Simulation summary

We ran r2SCAN meta-GGA on Ca4BiTe2I (I4/mmm) and found that its volume of the conventional unit cell (16 atoms) is 536.6 Å³ and its volume per atom is 33.54 Å³. When Zn₃Au₂Ni (P4/mmm, #123) is calculated with SevenNet-0 (machine-learned potential) (remark: doubtful: it relaxed to a cell whose proportions differ from the given one's by over 8%), the unit-cell volume (Z = 1) is 89.04 Å³. We ran DFT (PBEsol) on Cu₅Pt (P2/m, #10) and found that its cell volume is 72.48 Å³, its number of formula units Z is 1 and its volume per atom is 12.08 Å³. When SnZn₂Se₄ (I4̄, #82) is calculated with r2SCAN meta-GGA, the unit cell volume (Z = 2) is 359.0 Å³. We ran PET-OMat-S (machine-learned potential) on Ga₄InAs₅ (R3m, #160) and found that its unit-cell volume (hexagonal axes) is 749.8 Å³ and its number of formula units Z is 3. When ordered Cd₀.₇₅Zn₀.₂₅Te (P4̄3m, #215) is calculated with HSE06+D3, the conventional cell volume is 255.2 Å³ and the number of atoms in the cell is 8. We ran DFT (PBEsol) on Pd₃Ba₂ (R3̄m, #166) and found that its cell volume V (hexagonal axes) is 412.1 Å³ and its number of atoms in the cell is 15. We ran r2SCAN meta-GGA on Th₂CF₂ (P3̄m1, #164) and found that its cell volume is 85.60 Å³, its number of formula units Z is 1 and its volume per atom is 17.12 Å³. When In₄Mn (Im3̄m, #229) is calculated with DFT-LDA, the cell volume is 219.1 Å³ and the number of atoms in the cell is 10. We ran r²SCAN+rVV10 on MoReS₃Te (P3m1, #156) and found that its unit-cell volume (Z = 1) is 116.0 Å³. When GaCoLa (C2/m, #12) is calculated with r2SCAN meta-GGA, the unit-cell volume (12 atoms) is 239.9 Å³. When CuYSi (P6̄m2, #187) is calculated with DFT (PBEsol) (remark: doubtful: it relaxed to a cell whose proportions differ from the given one's by over 8%), the volume of the conventional unit cell is 53.93 Å³, the number of atoms in the cell is 3 and the volume per atom is 17.98 Å³.